Computed values

Compound & Space group & Case & Theory & Remark & Seebeck coefficient at 300 K (doping 1e+18 per cm³) [μV/K] & Seebeck coefficient at 300 K (doping 1e+19 per cm³) [μV/K] & Seebeck coefficient at 300 K (doping 1e+20 per cm³) [μV/K] & Seebeck coefficient at 300 K (doping 1e+21 per cm³) [μV/K] \\
\hline
monoclinic BiTeO₄ & C2, #5 & conduction electrons & r2SCAN + SOC & - & -501 & -307 & -144 & -65 \\
orthorhombic Pb₃TiO₆ & Cmc2₁, #36 & conduction electrons & HSE06 + SOC & - & -436 & -244 & -92 & -27 \\
trigonal LaSnSbO₆ & P312, #149 & free holes & HSE06 + SOC & - & 769 & 571 & 374 & 184 \\
WTe2 & Pmn21 & electrons & r2SCAN + SOC & The undoped crystal's own electrons and holes change the coefficient by 10 μV/K or more up to 10²⁰ per cm³ at 300 K, up to 10²⁰ at 600 K and up to 10²¹ at 900 K, and the second set's often at heavier doping and lower temperature too. Those values hang on the overlap, and on giving electrons and holes the same relaxation time. r2SCAN can close a real gap. HSE06 gives these bands no gap & -19 & -22 & -49 & -26 \\